First-principles data

At the HSE06 hybrid DFT level, GaAlSc2N4 in C2/m shows a volume of the unit cell of 160.4 Å³ and a number of formula units Z of 2.
According to SG4, GaW2C in Cm has a unit cell volume of 104.0 Å³ and a number of atoms in the cell of 8.